When Ga2Pt3Y (P63/mmc, hexagonal) is calculated with DFT (r2SCAN), the average Bader charge of Y is 1.86 e, the average Bader charge of Pt is -1.06 e and the average Bader charge of Ga is 0.66 e. We ran r²SCAN+rVV10 on Ge2Na2Se5 (Pna21, orthorhombic) and found that its average Bader charge of Na is 0.86 e, its average Bader charge of Ge is 1.01 e and its average Bader charge of Se is -0.75 e. When Ba2MnO6Sb (I4/mmm, tetragonal) is calculated with r²SCAN+U, the average Bader charge of Ba is 1.59 e, the average Bader charge of Mn is 1.85 e, the average Bader charge of Sb is 3.01 e and the average Bader charge of O is -1.34 e. We ran DFT (r2SCAN) on Ba3GaZn3 (C2/m, monoclinic) and found that its average Bader charge of Ba is 1.06 e, its average Bader charge of Zn is -0.80 e and its average Bader charge of Ga is -0.79 e. When Co3InSn5 (P6/mmm, hexagonal) is calculated with DFT (r2SCAN), the average Bader charge of Co is -0.25 e, the average Bader charge of In is 0.24 e and the average Bader charge of Sn is 0.10 e. When La3Rh4Ga4 (C2/m) is calculated with DFT (r2SCAN), the average Bader charge of La is 1.52 e, the average Bader charge of Rh is -1.17 e and the average Bader charge of Ga is 0.03 e. When MgRhPdSb (F-43m) is calculated with DFT (r2SCAN), the average Bader charge of Mg is 1.62 e, the average Bader charge of Rh is -1.01 e, the average Bader charge of Pd is -0.77 e and the average Bader charge of Sb is 0.15 e. We ran DFT (r2SCAN) on Au4GaSn (C2/m, monoclinic) and found that its average Bader charge of Au is -0.39 e, its average Bader charge of Ga is 0.74 e and its average Bader charge of Sn is 0.83 e. When As2CoMn3 (P-4m2, tetragonal) is calculated with DFT (r2SCAN), the average Bader charge of Mn is 0.77 e, the average Bader charge of Co is -0.01 e and the average Bader charge of As is -1.16 e. When MgPdPt4 (P21/m, monoclinic) is calculated with DFT (r2SCAN), the average Bader charge of Mg is 1.65 e, the average Bader charge of Pd is -0.21 e and the average Bader charge of Pt is -0.36 e. When La3Co2B2N3 (I4/mmm) is calculated with DFT (r2SCAN), the average Bader charge of La is 1.75 e, the average Bader charge of Co is -0.16 e, the average Bader charge of B is 0.42 e and the average Bader charge of N is -1.92 e. We ran DFT (r2SCAN) on La4Cu6MgS10 (P-1) and found that its average Bader charge of La is 1.89 e, its average Bader charge of Cu is 0.46 e, its average Bader charge of Mg is 1.70 e and its average Bader charge of S is -1.20 e.